| formula | space group | functional | g(E_F) [per eV per atom] |
|---|---|---|---|
| B1 cadmium selenide | - | r2SCAN | 0.039 |
| ordered In4.5Ga0.5Bi | P4/mmm, #123 | r2SCAN | 0.40 |
| Mg2AgIn2 | Amm2, #38 | r2SCAN | 0.34 |
| V5Ni4P4 | I4/m | r2SCAN | 0.58 |